Calculated properties

When BeTiN2 in Pnma is calculated with r²SCANh, the net moment per formula unit is 0.00 μB.

We ran r2SCAN meta-GGA on VGeO4 in Pmmn (remark: another spin order may be lower) and found that its net moment per formula unit is 1.00 μB.

We ran r2SCAN meta-GGA on Lu3SiC in Cmcm (remark: the magnetic order is undecided) and found that its net moment per formula unit is 1.12 μB.

When RbNiPu2S4 in Cmcm is calculated with r2SCAN meta-GGA, the net moment per formula unit is 9.00 μB.

We ran HSE06 hybrid DFT on Sr2H2O in P-3m1 and found that its net moment per formula unit is 0.00 μB.

When ZrFePd4 in F-43m is calculated with r²SCAN-L (remark: another spin order may be lower), the net moment per formula unit is 3.13 μB.

When AlCo2Cu4 in P1 is calculated with r2SCAN meta-GGA (remark: another spin order may be lower), the net moment per formula unit is 3.15 μB.

We ran r2SCAN meta-GGA on PbLa2ReO6 in P-1 and found that its net moment per formula unit is 0.00 μB.

When RuCu2Ag in F-43m is calculated with DFT-LDA (remark: another spin order may be lower), the net moment per formula unit is 1.09 μB.

When BaIrSn in P4/nmm is calculated with r²SCAN+rVV10, the net moment per formula unit is 0.00 μB.

When NaPbSbTe3 in Cm is calculated with r²SCAN+rVV10, the net moment per formula unit is 0.00 μB.

When SrCuScF6 in P-1 is calculated with r2SCAN meta-GGA (remark: the magnetic order is undecided), the net moment per formula unit is 0.33 μB.

When LiMgCrF6 in P321 is calculated with PBE+U (remark: another spin order may be lower), the net moment per formula unit is 3.00 μB.

When infinite-layer CaFeO2 in P4/mmm is calculated with GGA-PBEsol (remark: other calculations of this phase find no net moment), the net moment per formula unit is 4.0 μB.

We ran r²SCAN+U on RbTiF5 in R-3c and found that its net moment per formula unit is 0.00 μB.

When WFeCoSi in F-43m is calculated with optB88-vdW (remark: another spin order may be lower), the net moment per formula unit is 2.47 μB.

When ScTa40Sb8Se8 in C2 is calculated with r2SCAN meta-GGA, the net moment per formula unit is 0.00 μB.

When SrLa2W2ReN9 in P3c1 is calculated with r2SCAN meta-GGA, the net moment per formula unit is 0.00 μB.

We ran r²SCAN+U on FeNbV2O8 in Imm2 (remark: the magnetic order is undecided) and found that its net moment per formula unit is 0.00 μB.

We ran GGA-PBEsol on LuCu in Pm-3m and found that its net moment per formula unit is 0.00 μB.

We ran r²SCAN+rVV10 on CsAmSe2 in P63/mmc and found that its net moment per formula unit is 6.0 μB.

We ran r2SCAN meta-GGA on Ba3Fe2O5F2 in I4/mmm and found that its net moment per formula unit is 0.00 μB.

When NbPt2Ni in C2/m is calculated with r2SCAN meta-GGA (remark: another spin order may be lower), the net moment per formula unit is 0.88 μB.

We ran GGA-PBEsol on SmCa in P4/mmm (remark: another spin order may be lower) and found that its net moment per formula unit is 6.76 μB.

When Ac2CdTe4 in Fd-3m is calculated with GGA-PBE, the net moment per formula unit is 0.00 μB.

We ran r2SCAN meta-GGA on Cu2BiO4 in I41/a (remark: other calculations of this phase find no net moment) and found that its net moment per formula unit is 0.97 μB.

When LiVMoF6 in P-31c is calculated with r²SCAN+U, the net moment per formula unit is 6.00 μB.

When ScCr4As2 in P42/mnm is calculated with GGA-PBE, the net moment per formula unit is 0.00 μB.

We ran r2SCAN meta-GGA on MgCuAl in Imma and found that its net moment per formula unit is 0.00 μB.

We ran HSE06+D3 on GaAlTeS2 in Cmc21 and found that its net moment per formula unit is 0.00 μB.

When Sr4PbO5 in C2/m is calculated with r²SCAN+rVV10, the net moment per formula unit is 0.00 μB.

When Li3RuO4 in I-43m is calculated with r2SCAN meta-GGA, the net moment per formula unit is 0.00 μB.